BaLa₅Ni₄B₄ON₅ [P4/mmm, #123] by r²SCAN+rVV10 => cell volume V (Z = 1) 283.6 Å³
alamosite (PbSiO₃) by HSEsol => unit cell volume 882.0 Å³, number of formula units Z 12
zincblende CdS [F4̄3m, #216] by LDA => cell volume 192.5 Å³, number of formula units Z 4
CdTeMoO₆ [P4̄2₁m, #113] by PET-MAD-S 1.6+D3(BJ) (machine-learned potential) => volume of the unit cell 249.0 Å³, number of formula units Z 2